First-principles data

r2SCAN with HSE06 band edges predicts that a N-on-Zn antisite in GaN4PZn2 (I-4) (2a position, fractional coordinates 0, 0, 0, equilibrated with the crystal's decomposition phases) (remark: further charges may be stable) has an E_form at the VBM (q = +3) of 6.27 eV, an E_form at the VBM (q = +2) of 6.42 eV, an E_form at the VBM (q = +1) of 6.25 eV, an E_form at the VBM (q = 0) of 7.79 eV, an E_form at the VBM (q = -1) of 10.46 eV and an E_form at the VBM (q = -2) of 13.41 eV.

r2SCAN with HSE06 band edges predicts that In substituting for Cd in AsCdNa (Pnma) (Δμ at the growth limit of lowest defect ΔH_f) has an E_form at the VBM (q = +1) of -0.28 eV and an E_form at the VBM (q = 0) of -0.05 eV.